DFT results

ordered Sr0.5Ca0.5F2 (R-3m), interstitial Ca (Ca_i); r2SCAN with HSE06 band edges (remark: further charges may be stable); transition level above valence band (+2/+1) 8.05 eV; transition level below conduction band (+2/+1) 0.98 eV; transition level above valence band (+1/0) 8.46 eV; transition level below conduction band (+1/0) 0.58 eV
zinc orthostannate (Cmmm), Li incorporated on the Zn sublattice (LiZn); HSE06 (remark: further charges may be stable); transition level above valence band (0/-1) 0.88 eV; transition level below conduction band (0/-1) 1.60 eV
ZnLiNaS2 (P3m1); r2SCAN+rVV10; net magnetic moment 0.00 μB/atom
GaBa4O (Pmn2_1); r2SCAN; quadrupole coupling size (O) 1.26 MHz; highest NQR line (O) 0.347 MHz
AlIn2AsSe3 (Cm); HSE06+SOC; undoped Seebeck coefficient (900 K) -520 μV/K
Ca2BiSbO6 (R-3); MACE-MPA-0 (machine-learned potential) (remark: without LO-TO splitting); highest zone-center phonon frequency 656 cm-1
Ca2Sr3BaO6 (C2/m); SevenNet-l3i5+D3(BJ) (machine-learned potential); bulk modulus 87 GPa
Ag2Ga2TeS3 (C2), Tm on Ag's site; r2SCAN with HSE06 band edges (remark: further charges may be stable; 4f levels left out); transition level above valence band (+2/0) 1.45 eV; transition level below conduction band (+2/0) 0.46 eV